Computed values

At the DD-r2SCANH level, La₃Mg₂O₈Y (space group Amm2) shows a calculated Eg of 4.7 eV.